DFT results

U2CoPtSn (space group Pmc21, No. 26) was studied in rVV10 (remark: doubtful: the cell and its end members may not have kept one structure), where its ΔE_mix vs. P4/mbm U2Co2Sn and P4/mbm U2Pt2Sn equals 18.42 meV per atom.